{"formula": "Ta₂WCu", "sg": "No. 123", "xc": "r2SCAN", "maximum ρλ over the transport axes [×10⁻¹⁶ Ω m²]": 10.4}
{"formula": "TlPuO2(CO3)", "sg": "P63/mmc", "xc": "r2SCAN", "dNN(C–O) [Å]": 1.28, "dNN(Pu–O) [Å]": 1.80, "dNN(Tl–O) [Å]": 3.07}